Simulation summary

1. Ba2Ag3AuSb4 (P-4m2): r²SCAN+rVV10 unscreened plasma frequency 4.23 eV, RMS Fermi velocity 7.42 ×10⁵ m/s, ρ0 × λ 22.2 ×10⁻¹⁶ Ω m², plasma frequency along the direction where it is lowest 2.07 eV, maximum plasma frequency 4.97 eV, figure of merit ρλ along the optimal transport axis 16.6 ×10⁻¹⁶ Ω m²